DFT results

PBEsol+U+SOC run on BaEuRu2Ir2Ge4 in C222, No. 21 (remark: doubtful: it includes the strain energy of another functional's geometry) finished: excess enthalpy over a mechanical mixture of I-4m2 BaRuIrGe2 and I-4m2 EuRuIrGe2 = 14.03 meV atom⁻¹